Computed values

According to r²SCAN, HgPdIr2O6 in Cmmm has a Bader volume averaged over Hg sites of 17.7 Å³, a Bader volume averaged over Pd sites of 15.9 Å³, a Bader volume averaged over Ir sites of 12.2 Å³ and a Bader volume averaged over O sites of 10.1 Å³.
At the r²SCAN level, CeCu4Al2 in I4/mmm shows a mean formation energy of a set of vacancies of 1.01 eV.
According to HSE, the Hf–Na complex (Hf_Si–Na_i) in quartz (silica) in P3_221 (remark: the host may rearrange around Hf_Si–Na_i(-1); the host may rearrange around Na_i(-1)) has a binding energy E_b for Hf_Si[0] + Na_i[-] ⇌ (Hf_Si–Na_i)[-] (energy released on pairing) of 1.12 eV.
At the r2SCAN+rVV10 level, platinum(IV) sulfate (Pt(SO4)2) in C2/m shows an energy above hull (E_hull) of 0.0 meV per atom, a cohesive energy of 4.26 eV atom⁻¹, a theoretical density of 4.57 g/cc and a formation energy with SOC of -1.076 eV atom⁻¹.
At the r²SCAN level, LiMg2RuH7 in P6_3/mmc shows an energy above hull (E_hull) of 0.0 meV per atom, a cohesive energy of 2.93 eV atom⁻¹ and a theoretical density of 2.71 g/cc.
According to r2SCAN with HSE06 band edges, Dy on Cu's site in RbCu2VS4 in Ama2 (site 4b at 0.25 0.4 0.25, in the growth that favours it most) (remark: further charges may be stable) has a ΔE_f(q = +2) with the Fermi energy at the VBM of 0.60 eV and a ΔE_f(q = +1) with the Fermi energy at the VBM of 1.18 eV.
At the r2SCAN+rVV10 level, potassium hexaiodoplatinate (K2PtI6) in P4/mnc (remark: has imaginary modes) shows a frequency of the highest phonon mode of 181 cm^-1 and an ω_LO,max at Γ of 181 cm^-1.
According to rev-vdW-DF2, TiTaS4 in Cc has a total magnetic moment per atom of 0.00 μB per atom.
According to r²SCAN, CaSnS2 in P2_1/c has a formation enthalpy of -1.43 eV atom⁻¹.
According to r²SCAN, A-type neodymium oxide has an electron Fröhlich parameter α_e of 2.35, a polaron binding energy E_pol (electron) of 152 meV, a polaron-renormalized electron effective mass of 1.2 m₀, a hole polaron coupling constant (Froehlich alpha) of 3.25 and a polaron binding energy for holes of 213 meV.
At the PBEsol+D3(BJ) level, Ca5BiPO2 in Cm shows a directionally averaged hole effective mass (harmonic mean) of 0.525 m₀.
According to r2SCAN+rVV10, La2Pt2Bi in P4/mbm has a La 5d partial density of states at the Fermi level per eV per La atom of 0.54, a La 4f partial density of states at the Fermi level per eV per La atom of 0.071, a Pt 5d partial density of states at the Fermi level per eV per Pt atom of 0.16, a Bi 6s partial density of states at the Fermi level per eV per Bi atom of 0.024 and a Bi 6p partial density of states at the Fermi level per eV per Bi atom of 0.55.
According to r²SCAN, Ca3PdAu in P21/c has a main component V_zz of the EFG tensor at Pd of 5.65 ×10²¹ V/m², a quadrupole asymmetry parameter for palladium of 0.92, a Pd NQCC (absolute value) of 90.1 MHz and a max. NQR freq. (Pd) of 24.2 MHz.
At the WC level, RbCrSe2 in R-3m (on the lattice of CsCrSe2) shows a total magnetic moment per atom of 0.75 μB per atom.
According to r²SCAN, Sr2Cu3ZnGa4 in P-4m2 has a density of states at the Fermi energy of 0.44 per eV per atom.
At the r²SCAN level, Ba4Ru3O10 in Cmce shows a formation enthalpy of -2.16 eV atom⁻¹.
According to GGA-PBEsol, LaHfPt2Ge2 in P-3m1 has a formation enthalpy of -1.03 eV atom⁻¹.
According to r2SCAN+rVV10, Nb2MoTe4 in I4/mmm has a largest local moment of 0.97 μB, a saturation magnetization of 0.00 T, a magnitude of the spin polarization at the Fermi level of 0.00 % and an energy advantage of parallel spin alignment over the best alternative arrangement of -16 meV per magnetic atom.
At the MS0 level, ZnInAsTe in R3m shows a directionally averaged hole effective mass (harmonic mean) of 0.340 m₀.
At the r²SCAN level, CaFe2Ga3 in Cmcm shows a largest local spin moment inside an integration sphere of 2.60 μB and a ΔE (lowest non-altermagnetic order minus lowest altermagnetic order) of -399 meV per magnetic atom.
According to r2SCAN+rVV10, K2CdCl3F in Immm has an energy above hull (E_hull) of 35 meV per atom, a cohesive energy of 3.29 eV atom⁻¹ and a theoretical density of 2.95 g/cc.
According to r²SCAN, LaPN2 in C2/c (at 300 K) has a phonon frequency below which 50% of the heat is carried for a grain size of 100 nm of 68 cm^-1 and a phonon frequency below which 90% of the heat is carried for a grain size of 100 nm of 210 cm^-1.
At the r2SCAN + spin-orbit coupling level, negative charge carriers (e⁻) in Ba2Ti3O8 in C2/m shows a maximum power factor per unit relaxation time (PF/τ) at 300 K of 13 ×10¹⁰ W/(m K² s), a maximum power factor per unit relaxation time (PF/τ) at 600 K of 21 ×10¹⁰ W/(m K² s) and a maximum power factor per unit relaxation time (PF/τ) at 900 K of 25 ×10¹⁰ W/(m K² s).
According to GGA-PBEsol, Fe3B4(010) in Immm (5.9 Å film) has a vacuum work function of 5.45 eV.